Computed values

MgCd3SeTe3 (R3m, No. 160) | PET-MAD-S 1.6 (machine-learned potential) | unit cell volume (hexagonal axes): 791.4 Å³ | number of atoms in the cell: 24 | volume per atom: 32.98 Å³
Pt3GeSi5 (Imm2, No. 44) | GGA-PBE | unit cell volume (18 atoms): 301.5 Å³
Zn3S2Se (R3m, No. 160) | Stillinger-Weber (force field) | unit cell volume (hexagonal axes): 751.5 Å³ | number of atoms in the cell: 36
bixbyite-type Tm2S3 | AM05 | unit cell volume: 1909 Å³ | number of formula units Z: 16
SmCrS3 (Pnma, No. 62) | r2SCAN+rVV10 | unit cell volume: 371.4 Å³ | number of atoms in the cell: 20
AgBiTe2 (P212121, No. 19) | r2SCAN+rVV10 | unit cell volume: 496.5 Å³ | number of atoms in the cell: 16 | volume per atom: 31.03 Å³
alpha-ZrSi (Pnma, No. 62) | PET-OMat (a learned potential that was trained on PBE), at its own relaxed structure and not DFT's | unit cell volume (8 atoms): 141.8 Å³
WTaAl10 (P312, No. 149) | WC | unit cell volume (12 atoms): 186.9 Å³
Zn2(NH2)F3 (Pmn21, No. 31) | HSE | unit cell volume (Z = 2): 188.5 Å³ | volume per atom: 11.78 Å³
LiMgCd3P3 (Cm, No. 8) | r²SCAN | unit cell volume: 341.6 Å³ | number of atoms in the cell: 16
Sc4Te5S (C2/m, No. 12) | r2SCAN+rVV10 | unit cell volume: 552.2 Å³ | number of formula units Z: 2
zinc-blende CdS | TM | unit cell volume: 201.6 Å³ | number of atoms in the cell: 8 | volume per atom: 25.19 Å³
NaLiO (P63/mmc) | r²SCAN | unit cell volume: 61.92 Å³ | number of atoms in the cell: 6
hexagonal GeSb4Te7 | r2SCAN+rVV10 | unit cell volume (12 atoms): 381.4 Å³
Cu2Al2W3MoO16 (P1) | HSE | unit cell volume: 255.6 Å³ | number of formula units Z: 1 | volume per atom: 10.65 Å³
CaPtH4 (Immm, No. 71) | r²SCAN | unit cell volume: 129.7 Å³ | number of formula units Z: 2 | volume per atom: 10.81 Å³
Sc2Ge3S6 (R3m, No. 160) | LDA | unit cell volume (hexagonal axes): 631.2 Å³ | number of formula units Z: 3
Ga2AlPAs2 (I-4m2) | GGA-PBEsol | unit cell volume: 262.6 Å³ | number of atoms in the cell: 12
In4AlGa3P4As4 (P1, No. 1) | GGA-PBEsol | unit cell volume: 383.4 Å³ | number of formula units Z: 1 | volume per atom: 23.96 Å³
NbW7 (P4/mmm) | SevenNet-0 (machine-learned potential) | unit cell volume: 131.2 Å³ | number of formula units Z: 1
C6H2F4 (P21/c, No. 14) | rVV10 | unit cell volume (24 atoms): 261.5 Å³ | volume per atom: 10.90 Å³
Hf2Fe3Ni4 (C2/m) | GGA-PBEsol | unit cell volume: 222.3 Å³ | number of atoms in the cell: 18
Cs2Ag2SiTe4 (Ibam) | r2SCAN+rVV10 | unit cell volume (36 atoms): 1235 Å³
YAuIn2 (I4/mmm, No. 139) | r²SCAN | unit cell volume (Z = 4): 368.0 Å³